First-principles data

LaS (100) [Fm-3m]/BaMg2P2 (10-11) [P-3m1] by r²SCAN+rVV10 (remark: this method failed a lab check: work of separation) -> work per unit area to separate the interface into two free surfaces 1.07 J m⁻²
InSe (0001) [R3m]/Bi2In4S9 (101) [P2_1/m] by r²SCAN+rVV10 -> work per unit area to separate the interface into two free surfaces 0.20 J m⁻², shortest nearest-neighbour distance across the interface 3.39 Å, interfacial dipole energy -0.15 eV
Ti5Si4 (001) [P4_12_12]/ZnSiAs2 (110) [I-42d] by r²SCAN+rVV10 (remark: this method failed a lab check: work of separation) -> work per unit area to separate the interface into two free surfaces 1.81 J m⁻²
Ti5Te4 (110) [I4/m]/Au (100) [Fm-3m] by r²SCAN+rVV10 -> work per unit area to separate the interface into two free surfaces 1.46 J m⁻², shortest nearest-neighbour distance across the interface 2.71 Å, work function difference (Ti5Te4 minus Au) -1.45 eV